First-principles data

Compound	Symmetry	System	Functional	Deformation potential Ξ of the conduction band [eV]
Cu₂MgSiTe₄	I-42m	temperature: 300, bands: hse06, carriers: electrons, doping: 19	strained cells' levels (r2SCAN, without spin-orbit coupling)	3.4